{"formula": "SnSi3O8", "sg": "C2", "xc": "SevenNet-l3i5 (machine-learned potential)", "unit cell volume [Å³]": 394.9, "number of formula units Z": 2}
{"formula": "Sc₃Ni₈Cu", "sg": "R3m", "xc": "r²SCAN", "unit cell volume (hexagonal axes) [Å³]": 462.2, "number of atoms in the cell": 36, "volume per atom [Å³]": 12.84}